Simulation summary

sodium thiocyanate (space group Pnma); r2SCAN; elastic stiffness C44 4.3 GPa; elastic stiffness C55 11.6 GPa; elastic stiffness C66 7.5 GPa
CsK2Ag3Bi2 (space group R-3m); r2SCAN+rVV10; elastic stiffness C11 36.2 GPa; elastic stiffness C12 14.8 GPa; elastic stiffness C13 14.5 GPa; elastic stiffness C33 33.8 GPa; elastic stiffness C44 15.9 GPa; elastic stiffness C14 -3.5 GPa
BaPdZrTe3 (space group P2_1/m); r2SCAN+rVV10; elastic stiffness C11 66.5 GPa; elastic stiffness C12 28.1 GPa; elastic stiffness C13 43.2 GPa; elastic stiffness C22 86.5 GPa; elastic stiffness C23 37.4 GPa; elastic stiffness C33 70.2 GPa
Y2NiCu3Ga4 (space group P-4m2); r2SCAN; elastic stiffness C11 171 GPa; elastic stiffness C12 58.5 GPa; elastic stiffness C13 90.3 GPa; elastic stiffness C33 156 GPa; elastic stiffness C44 47.3 GPa; elastic stiffness C66 41.6 GPa
Ba3Sn5 (space group Cmcm); r2SCAN; elastic stiffness C44 17.3 GPa; elastic stiffness C55 21.3 GPa; elastic stiffness C66 18.2 GPa
Mg4MnSe5 (space group I-4); r2SCAN+rVV10; elastic stiffness C16 7.2 GPa
Li4Sr3Sb4 (space group Immm); r2SCAN+rVV10; elastic stiffness C44 23.7 GPa; elastic stiffness C55 30.3 GPa; elastic stiffness C66 38.7 GPa
Pt9Al2Sb (space group P4/mmm); r2SCAN; elastic stiffness C11 322 GPa; elastic stiffness C12 194 GPa; elastic stiffness C13 189 GPa; elastic stiffness C33 315 GPa; elastic stiffness C44 78.6 GPa; elastic stiffness C66 88.5 GPa